Simulation summary

| formula | symmetry | functional | median phonon energy weighted by contribution to the resistivity at 77 K [meV] |
|---|---|---|---|
| RuHoSi | No. 62 | DFT (r2SCAN) | 13 |
| ZrHf2N2 | No. 166 | PBEsol+SOC | 15 |
| RuThSi3 | No. 107 | PBEsol+SOC | 15 |
| PdLaP | No. 194 | DFT (r2SCAN) | 15 |
| L21 GaHfNi2 | - | DFT (r2SCAN) | 6.7 |
| Ag2LaSi2 | No. 139 | DFT (r2SCAN) | 12 |
| NbB2 | No. 141 | DFT (r2SCAN) | 24 |
| Ga7Pd3 | No. 229 | DFT (r2SCAN) | 9.2 |
| Y2Zn17 | R-3m | DFT (r2SCAN) | 13 |
| Zn2MgSc | No. 225 | DFT (r2SCAN) | 12 |
| LaIrGe3 | I4mm | DFT (r2SCAN) | 12 |